First-principles data

According to OFR2, Co2NiAl (space group P4/mmm, #123) has a cell volume (Z = 1) of 44.04 Å³.

According to r²SCAN+rVV10, Cd3ZnSe2Te2 (space group Amm2, #38) has a cell volume (16 atoms) of 476.4 Å³.